Calculated properties

| Compound | Space group | Case | Theory | Result | expt. |
|---|---|---|---|---|---|
| Bi₂LaLi₃ | P3̄m1, no. 164 | (0001) surface | r2SCAN+rVV10 | surface ionization energy 3.30 eV | - |
| CsCl-type CsBr | Pm-3m | (110) surface, 6.0 Å film | HSE06@PBE | surface ionization energy 6.11 eV | CsBr (Pm-3m): surface ionisation energy 7.29 eV (photoelectric threshold) |
| MoWO₄ | - | nanosheet | AM05 | ionization energy 6.43 eV | - |
| CdO | F4̄3m, no. 216 | (110) surface, 3.6 Å thin film | PBE+D3 | surface ionization energy 5.64 eV | - |